First-principles data

With r2SCAN+rVV10 with HSE06 band edges, we obtain for a Hf-for-Nb substitution in cubic NbAu3Te4 (P-43m) (under the most favorable growth conditions for the defect) a formation energy at the VBM for charge state 0 of 0.65 eV and a formation energy at the VBM for charge state -1 of 0.70 eV. Calculations on orthorhombic GaB3N3P (Amm2) with GFN1-xTB (tight binding) (remark: doubtful: it relaxed to a cell whose proportions differ from the given one's by over 8%) yield an average DOS within approximately ±0.2 eV of the Fermi level of 0.282 states/eV per atom. With r2SCAN+rVV10 with HSE06 band edges, we obtain for monolayer GeI2 stacked on monolayer PtSe2 (remark: this method failed a lab check: barrier for holes) a valence-band edge of the bottom layer above that of the top layer of 0.440 eV. Calculations on tetragonal Zn3AgRh2 (P4/mmm) with PBEsol yield an average DOS within approximately ±0.2 eV of the Fermi level of 0.246 states/eV per atom, a Voigt–Reuss–Hill shear modulus of 65.24 GPa, a Young's modulus (Voigt–Reuss–Hill average) of 172.5 GPa, a single-crystal elastic constant C11 of 206.7 GPa, a single-crystal elastic constant C12 of 147.5 GPa and a single-crystal elastic constant C13 of 130.4 GPa. With r2SCAN+rVV10, we obtain for monoclinic C4H10INO (P2_1/c) an electric field gradient V_zz at O of -19.0 ×10²¹ V/m², a η_Q(O) of 0.85, a modulus of the oxygen nuclear quadrupole coupling e²Qq/h of 11.7 MHz, a frequency of the uppermost O NQR line of 3.18 MHz, an electric field gradient V_zz at N of -1.65 ×10²¹ V/m² and a η_Q(N) of 0.96. With r2SCAN+rVV10, we obtain for monoclinic PtRbCs5Te2 (Pm) a V/N of 45.6 A^3/atom. Calculations on CaSe (100) with a Ti9Se2 (010) overlayer with r2SCAN+rVV10 (remark: this method failed a lab check: work of separation) yield a work of separation (WoS) of 0.92 J/m². With r2SCANh, we obtain for Cr2N (P-31m) a net spin moment of 0.05 μB per atom.